Computed values

At the r2SCAN level, the (110) surface of IrSr3O6 (No. 14) shows a surface formation energy of 1.09 J/m². At the r2SCAN level, Ta (P-421m) shows a spectral width of the indefinite-permittivity range of 0.00 eV and a ⟨ε2^inter⟩ (800–2500 nm) of 66. According to r²SCAN+rVV10, Cr (100) [Im-3m] covered by W (100) [Im-3m] has an interfacial work of separation of 3.97 J/m² and a minimum interfacial distance of 2.36 Å. According to r2SCAN, Pt9Sc2Ge (No. 123) has an absorptive part of the interband relative permittivity at 0.5 eV of 32, an absorptive part of the interband relative permittivity at 0.75 eV of 33, an absorptive part of the interband relative permittivity at 1 eV of 31, an absorptive part of the interband relative permittivity at 1.25 eV of 30, an absorptive part of the interband relative permittivity at 1.5 eV of 27 and an absorptive part of the interband relative permittivity at 2 eV of 29. At the r2SCAN level, Sr2Au2Ga (C2/c) shows a color coordinate L* of 84, a CIELAB red-green coordinate a* of 0.00, a yellowness (b*) of 5 and a chroma C* of 5. According to SCAN, the (11-20) surface of AlScN2 (No. 156) (8.3 Å thick film) has a VBM depth below vacuum of 4.62 eV. According to r²SCAN+rVV10, Sn2InMnSe5 (No. 36) has a 3d-projected electron count per Mn site in the occupied bands of 5.3, a DOS-weighted average of E − EF over occupied Mn 3d states of -3.39 eV, a 5s-projected electron count per In site in the occupied bands of 1.0, a DOS-weighted average of E − EF over occupied In 5s states of -6.81 eV, a 5p-projected electron count per In site in the occupied bands of 1.7 and a 5s-projected electron count per Sn site in the occupied bands of 1.8. At the r2SCAN level, Au3Mg2Ba (No. 63) shows a density of states at the Fermi level with spin-orbit coupling of 0.41 per eV per atom.